Within r2SCAN+rVV10, Cu2GeNiTe4 (#121) is found to have a plasma frequency of 2.58 eV, a root-mean-square Fermi velocity of 3.46 ×10⁵ m/s, a product of electrical resistivity ρ and carrier mean free path λ of 28.3 ×10⁻¹⁶ Ω m², an ωp,min of 2.43 eV, a highest plasma frequency ωp in any direction of 2.66 eV and a best-axis ρλ of 26.8 ×10⁻¹⁶ Ω m².

Pd3Pt4Sb (palladium platinum antimonide) (#139) was studied in r2SCAN, where its plasma frequency equals 3.11 eV, its root-mean-square Fermi velocity equals 2.14 ×10⁵ m/s, its product of electrical resistivity ρ and carrier mean free path λ equals 13.8 ×10⁻¹⁶ Ω m², its ωp,min equals 2.87 eV, its highest plasma frequency ωp in any direction equals 3.22 eV and its best-axis ρλ equals 12.6 ×10⁻¹⁶ Ω m².

Within r2SCAN, the Ti-Pd-Cu compound TiPdCu (#107) is found to have a plasma frequency of 3.70 eV, a root-mean-square Fermi velocity of 3.80 ×10⁵ m/s, a product of electrical resistivity ρ and carrier mean free path λ of 14.7 ×10⁻¹⁶ Ω m², an ωp,min of 3.19 eV, a highest plasma frequency ωp in any direction of 3.94 eV and a best-axis ρλ of 13.1 ×10⁻¹⁶ Ω m².

Within r2SCAN, the Er-Al compound ErAl3 (#166) is found to have a plasma frequency of 4.01 eV, a root-mean-square Fermi velocity of 6.59 ×10⁵ m/s, a product of electrical resistivity ρ and carrier mean free path λ of 21.5 ×10⁻¹⁶ Ω m², an ωp,min of 3.94 eV, a highest plasma frequency ωp in any direction of 4.15 eV and a best-axis ρλ of 20.2 ×10⁻¹⁶ Ω m².

Sr2IrSi (strontium iridium silicide) (#38) was studied in r2SCAN, where its plasma frequency equals 3.62 eV, its root-mean-square Fermi velocity equals 5.68 ×10⁵ m/s, its product of electrical resistivity ρ and carrier mean free path λ equals 23.1 ×10⁻¹⁶ Ω m², its ωp,min equals 1.72 eV, its highest plasma frequency ωp in any direction equals 5.76 eV and its best-axis ρλ equals 9.90 ×10⁻¹⁶ Ω m².

YCu2Si2 (I4/mmm) was studied in r2SCAN, where its plasma frequency equals 5.04 eV, its root-mean-square Fermi velocity equals 8.00 ×10⁵ m/s, its product of electrical resistivity ρ and carrier mean free path λ equals 16.0 ×10⁻¹⁶ Ω m², its ωp,min equals 5.00 eV, its highest plasma frequency ωp in any direction equals 5.06 eV and its best-axis ρλ equals 14.2 ×10⁻¹⁶ Ω m².

the Sr-Ni-Ir-In compound Sr2NiIrIn4 (#38) was studied in r2SCAN, where its plasma frequency equals 3.87 eV, its root-mean-square Fermi velocity equals 5.35 ×10⁵ m/s, its product of electrical resistivity ρ and carrier mean free path λ equals 18.5 ×10⁻¹⁶ Ω m², its ωp,min equals 3.02 eV, its highest plasma frequency ωp in any direction equals 4.31 eV and its best-axis ρλ equals 15.0 ×10⁻¹⁶ Ω m².

the Nb-Rh-Pd compound Nb3Rh2Pd (#123) was studied in r2SCAN, where its plasma frequency equals 6.17 eV, its root-mean-square Fermi velocity equals 5.42 ×10⁵ m/s, its product of electrical resistivity ρ and carrier mean free path λ equals 7.55 ×10⁻¹⁶ Ω m², its ωp,min equals 5.06 eV, its highest plasma frequency ωp in any direction equals 6.65 eV and its best-axis ρλ equals 6.55 ×10⁻¹⁶ Ω m².

Within r2SCAN, VPd6Te (vanadium palladium telluride) (#123) is found to have a plasma frequency of 3.06 eV, a root-mean-square Fermi velocity of 2.76 ×10⁵ m/s, a product of electrical resistivity ρ and carrier mean free path λ of 16.6 ×10⁻¹⁶ Ω m², an ωp,min of 2.82 eV, a highest plasma frequency ωp in any direction of 3.18 eV and a best-axis ρλ of 15.0 ×10⁻¹⁶ Ω m².

NbMo (P4/nmm) was studied in r2SCAN, where its plasma frequency equals 7.95 eV, its root-mean-square Fermi velocity equals 8.49 ×10⁵ m/s, its product of electrical resistivity ρ and carrier mean free path λ equals 7.00 ×10⁻¹⁶ Ω m², its ωp,min equals 7.93 eV, its highest plasma frequency ωp in any direction equals 8.01 eV and its best-axis ρλ equals 6.95 ×10⁻¹⁶ Ω m².

Within r2SCAN, Sr2Co5B4 (strontium cobalt boride) (#69) is found to have a plasma frequency of 2.54 eV, a root-mean-square Fermi velocity of 2.59 ×10⁵ m/s, a product of electrical resistivity ρ and carrier mean free path λ of 22.3 ×10⁻¹⁶ Ω m², an ωp,min of 2.29 eV, a highest plasma frequency ωp in any direction of 2.94 eV and a best-axis ρλ of 16.8 ×10⁻¹⁶ Ω m².

Sr2CuAg (Amm2) was studied in r2SCAN, where its plasma frequency equals 4.31 eV, its root-mean-square Fermi velocity equals 5.98 ×10⁵ m/s, its product of electrical resistivity ρ and carrier mean free path λ equals 17.1 ×10⁻¹⁶ Ω m², its ωp,min equals 3.61 eV, its highest plasma frequency ωp in any direction equals 5.07 eV and its best-axis ρλ equals 13.1 ×10⁻¹⁶ Ω m².

Within r2SCAN, the Ta-Nb-In compound TaNbIn (#107) is found to have a plasma frequency of 4.15 eV, a root-mean-square Fermi velocity of 4.42 ×10⁵ m/s, a product of electrical resistivity ρ and carrier mean free path λ of 13.0 ×10⁻¹⁶ Ω m², an ωp,min of 2.22 eV, a highest plasma frequency ωp in any direction of 4.84 eV and a best-axis ρλ of 9.61 ×10⁻¹⁶ Ω m².

Within r2SCAN, the Cu-Zn compound Cu3Zn4 (#176) is found to have a plasma frequency of 8.18 eV, a root-mean-square Fermi velocity of 11.1 ×10⁵ m/s, a product of electrical resistivity ρ and carrier mean free path λ of 8.53 ×10⁻¹⁶ Ω m², an ωp,min of 7.65 eV, a highest plasma frequency ωp in any direction of 9.14 eV and a best-axis ρλ of 7.27 ×10⁻¹⁶ Ω m².

Within r2SCAN, TiWN2 (titanium tungsten nitride) (#123) is found to have a plasma frequency of 8.67 eV, a root-mean-square Fermi velocity of 7.35 ×10⁵ m/s, a product of electrical resistivity ρ and carrier mean free path λ of 4.98 ×10⁻¹⁶ Ω m², an ωp,min of 8.30 eV, a highest plasma frequency ωp in any direction of 8.86 eV and a best-axis ρλ of 4.81 ×10⁻¹⁶ Ω m².

La12Ni5Ga (Immm) was studied in r2SCAN, where its plasma frequency equals 2.05 eV, its root-mean-square Fermi velocity equals 2.35 ×10⁵ m/s, its product of electrical resistivity ρ and carrier mean free path λ equals 29.6 ×10⁻¹⁶ Ω m², its ωp,min equals 1.98 eV, its highest plasma frequency ωp in any direction equals 2.12 eV and its best-axis ρλ equals 27.1 ×10⁻¹⁶ Ω m².